## HfTiV2O8 (Pm)
PBEsol results
volume of the unit cell: 199.3 Å³
number of formula units Z: 1

## β-F2Pb
PBEsol results
volume of the conventional unit cell (12 atoms): 204.6 Å³
volume per atom: 17.05 Å³